Simulation summary

crystal, symmetry, method, wavelength (dip in reflectance) [nm], reflectance (dip in reflectance) [%]
GaRh3Y3, Cmcm, DFT-r2SCAN, 550, 47
rhombohedral Co17Gd2, -, DFT-r2SCAN, 560, 56
BaPt4In6, P-6m2, DFT-r2SCAN, 400, 41
B2 RuSc, Pm-3m, DFT-r2SCAN, 650, 27
CaAg4ZnIn2, R-3m, DFT-r2SCAN, 510, 65
TaTi2Zn, P4/mmm, DFT-r2SCAN, 740, 50
Al4Hf3Zn2, C2/m, DFT-r2SCAN, 510, 46
Sc3ZrIr4, R-3m, DFT-r2SCAN, 430, 33
Ga3Pd, Cmcm, DFT-r2SCAN, 630, 64
Ti8PdAu3, P4/mmm, DFT-r2SCAN, 570, 57
CuIr3P4Y2, P-4m2, DFT-r2SCAN, 540, 35
CaIn2Zn9, R-3m, DFT-r2SCAN, 660, 77
Ba2CuN2, I4/mmm, DFT-r2SCAN, 630, 15
As2AuBaPt, P4/nmm, DFT-r2SCAN, 610, 40
TiSnSe2, R-3m, DFT-r2SCAN, 700, 48
CoCu2Zr3, Cmmm, DFT-r2SCAN, 430, 41
P4ScYZr2, P2/m, DFT-r2SCAN, 700, 31
quaternary Heusler CoFeSnTi, -, DFT-r2SCAN, 630, 47
As2CuLa, P4/nmm, DFT-r2SCAN, 630, 38
Ba2MgRh4Sn3, P-4m2, DFT-r2SCAN, 610, 50
NNbTi4, C2/c, DFT-r2SCAN, 390, 50
MgScY4, P4/mmm, DFT-r2SCAN, 540, 49
Cu2NiPdSc4, R-3m, DFT-r2SCAN, 430, 29
CoPTeZr2, P63/mmc, DFT-r2SCAN, 610, 42